* tetragonal Ag₂AuIn [P4/mmm]: HSE06 volume of the conventional unit cell 75.81 Å³, number of formula units Z 1
* rhombohedral Br₂Cs₆OTe [R3]: r2SCAN+rVV10 unit cell volume (hexagonal axes, Z = 3) 1449 Å³
* tetragonal CaO₄ [I4/mmm]: r2SCAN volume of the conventional unit cell (Z = 2) 128.9 Å³
* Mg2ScSn [P4/mmm]: r2SCAN unit cell volume 86.69 Å³, number of formula units Z 1
* hexagonal CrN [P6̄m2]: PET-OMat-S (machine-learned potential) unit cell volume (Z = 1) 16.12 Å³
* orthorhombic Nb₂P₄TaW [Pmm2]: PET-OMat-S (machine-learned potential) volume of the conventional unit cell 125.5 Å³, number of formula units Z 1
* tetragonal Al₂CuIr₂NiZr₂ [P4̄m2]: r2SCAN unit cell volume 122.9 Å³, number of atoms in the cell 8
* tetragonal BiIS [P4/nmm]: rev-vdW-DF2 cell volume V 198.2 Å³, number of formula units Z 2, volume per atom 33.03 Å³